Simulation summary

- V6Cr5Mn [Immm, no. 71]: r2SCAN E_hull 17 meV atom⁻¹, crystal binding energy relative to isolated atoms 4.08 eV atom⁻¹, density of states at the Fermi energy 0.83 per eV per atom, unenhanced Sommerfeld coefficient γ 23.4 mJ/(mol K²), crystal density 6.76 g/cc
- SrIn(BO3)2 [R-3, no. 148]: r2SCAN E_hull 105 meV atom⁻¹, crystal binding energy relative to isolated atoms 5.77 eV atom⁻¹, density of states at the Fermi energy 0.30 per eV per atom, unenhanced Sommerfeld coefficient γ 7.1 mJ/(mol K²), crystal density 4.24 g/cc
- Ga8Al [I4/mmm]: r2SCAN E_hull 151 meV atom⁻¹, crystal binding energy relative to isolated atoms 2.77 eV atom⁻¹, density of states at the Fermi energy 0.36 per eV per atom, unenhanced Sommerfeld coefficient γ 7.65 mJ/(mol K²), crystal density 6.04 g/cc
- PtPd2 [I4/mmm, no. 139]: PBEsol wavenumber of the lowest-lying optical phonon at the Brillouin zone centre (negative if imaginary) 118.5 cm^-1, direction-averaged CLTE at 300 K 9.359 ×10⁻⁶ K⁻¹, macroscopic Grüneisen parameter at 300 K 2.293, Cp(300 K) 76.83 J/(mol K), entropy at 298.15 K 112.68 J/(mol K)
- TiRh2Zn [Fm-3m, no. 225]: r2SCAN E_hull 0.0 meV atom⁻¹, crystal binding energy relative to isolated atoms 5.12 eV atom⁻¹, density of states at the Fermi energy 0.11 per eV per atom, unenhanced Sommerfeld coefficient γ 1.04 mJ/(mol K²), crystal density 9.59 g/cc
- SnGeSi2O8 [P2/m]: r2SCAN wavenumber of the lowest-lying optical phonon at the Brillouin zone centre (negative if imaginary) 155.0 cm^-1, direction-averaged CLTE at 300 K 4.136 ×10⁻⁶ K⁻¹, macroscopic Grüneisen parameter at 300 K 1.149, Cp(300 K) 193.1 J/(mol K), entropy at 298.15 K 146.6 J/(mol K)
- Mg2PdPt9 [P4/mmm, no. 123]: r2SCAN E_hull 0.0 meV atom⁻¹, crystal binding energy relative to isolated atoms 5.33 eV atom⁻¹, density of states at the Fermi energy 0.82 per eV per atom, unenhanced Sommerfeld coefficient γ 23.0 mJ/(mol K²), crystal density 17.46 g/cc, ΔEf with SOC -0.423 eV atom⁻¹
- Ba12Pt5In [C2/m, no. 12]: r2SCAN+rVV10 E_hull 53 meV atom⁻¹, crystal binding energy relative to isolated atoms 3.91 eV atom⁻¹, density of states at the Fermi energy 0.57 per eV per atom, unenhanced Sommerfeld coefficient γ 24.3 mJ/(mol K²), crystal density 5.42 g/cc, ΔEf with SOC -0.537 eV atom⁻¹